Computed values

* UCs2Br5F (Cm): r²SCAN+U minimum uranium–fluorine bond distance d_min 2.07 Å, minimum uranium–bromine bond distance d_min 2.77 Å, minimum cesium–fluorine bond distance d_min 3.32 Å, minimum cesium–bromine bond distance d_min 3.71 Å
* Fe3CrP4 (Pm): r²SCAN minimum iron–phosphorus bond distance d_min 2.22 Å, minimum chromium–phosphorus bond distance d_min 2.28 Å
* Al4Cu2Y3 (C2/m): r²SCAN minimum copper–aluminum bond distance d_min 2.52 Å, minimum yttrium–aluminum bond distance d_min 2.95 Å, minimum yttrium–copper bond distance d_min 3.03 Å
* GaYLaSi (Amm2): r²SCAN minimum gallium–silicon bond distance d_min 2.55 Å, minimum yttrium–silicon bond distance d_min 3.08 Å, minimum lanthanum–gallium bond distance d_min 3.12 Å
* CsCuPdF5 (Imma): r²SCAN+U minimum copper–fluorine bond distance d_min 1.94 Å, minimum palladium–fluorine bond distance d_min 1.97 Å, minimum cesium–fluorine bond distance d_min 2.91 Å
* CaCl2 (Pbca): r²SCAN minimum calcium–chlorine bond distance d_min 2.74 Å
* V2CSb (P63/mmc): r²SCAN minimum vanadium–carbon bond distance d_min 2.07 Å, minimum vanadium–antimony bond distance d_min 2.83 Å
* U3Pa3LiS8 (R-3m): r²SCAN minimum lithium–sulfur bond distance d_min 2.70 Å, minimum protactinium–sulfur bond distance d_min 2.75 Å, minimum uranium–sulfur bond distance d_min 2.77 Å
* Fe2Pa2Ge2C (C2/m): r²SCAN minimum iron–carbon bond distance d_min 1.80 Å, minimum iron–germanium bond distance d_min 2.38 Å, minimum protactinium–carbon bond distance d_min 2.58 Å
* Co2Ti2Zr (Cmc21): r²SCAN minimum titanium–cobalt bond distance d_min 2.32 Å, minimum zirconium–cobalt bond distance d_min 2.67 Å
* Sn2CuNi (P21/m): r²SCAN minimum nickel–copper bond distance d_min 2.51 Å, minimum copper–tin bond distance d_min 2.67 Å, minimum nickel–tin bond distance d_min 2.67 Å
* Pd14RhNi (Amm2): r²SCAN minimum nickel–palladium bond distance d_min 2.70 Å, minimum rhodium–palladium bond distance d_min 2.71 Å, smallest palladium–palladium separation d_min 2.72 Å